1. Zr3Mn2Zn (P4/mmm), (101) surface, 9.1 Å film: PBEsol mean nearest-neighbour distance 2.679 Å, film thickness measured between the outermost atomic centers 8.282 Å, smallest interatomic separation 2.497 Å
2. R-3c AlF<sub>3</sub>(01-12) covered by Fm-3m TaN(100): r2SCAN+rVV10 with HSE06 band edges (remark: this method failed a lab check: a barrier's change between two metals on one substrate) electron injection barrier 3.37 eV, hole injection barrier 7.37 eV
3. VZrAgO<sub>5</sub> (C2/c): r2SCAN (remark: has imaginary modes) most negative phonon frequency -51 cm^-1, maximum phonon wavenumber 946 cm^-1, highest LO phonon frequency at Γ 918 cm^-1
4. Ga2SnSb (I-42d): r2SCAN+rVV10 volume-normalized absorption cross section of a small nanosphere in water (400–700 nm) 11 μm²/μm³, volume-normalized absorption cross section of a small nanosphere in water (700–1350 nm) 14 μm²/μm³